MgVPd6 [No. 123] / DFT-r2SCAN / magnetic moment: 0.00 μB per atom
LaCuSb [No. 187] / DFT-r2SCAN / reflectance (450 nm): 39 % / reflectance (550 nm): 37 % / reflectance (633 nm): 46 % / reflectance (650 nm): 48 %
RbCeZn2Cl8 [No. 148] / r²SCAN+U / magnetic moment: 0.08 μB per atom
Ca2Ag2Si [No. 71] / DFT-r2SCAN / volume: 22.6 Å³ per atom
Tl3ScPu2Te6 [No. 12] / r²SCAN+rVV10 shifted to the HSE06 gap / refractive index at long wavelengths: 3.06 / electronic permittivity: 9.37 / refractive index at 589 nm: 3.50 / birefringence at long wavelengths: 0.073 / birefringence at 589 nm: 0.223 / onset of direct absorption at 1 per μm: 1.49 eV
Sc2NiPd [P4/mmm] / DFT-r2SCAN / lowest optical phonon at the zone centre (negative if imaginary): 110.6 cm⁻¹
cristobalite-type boron phosphate [No. 82], N(O) / DFT-HSE06 / transition level above valence band (+1/0): 1.53 eV / transition level below conduction band (+1/0): 7.98 eV / transition level above valence band (0/-1): 3.89 eV / transition level below conduction band (0/-1): 5.62 eV
CuAl3P2Se2 [P-4m2], P on Se's site, in the growth that favours it most / r²SCAN with HSE06 band edges / formation energy with Fermi level at valence band top (charge 0): 1.10 eV / formation energy with Fermi level at valence band top (charge -1): 1.53 eV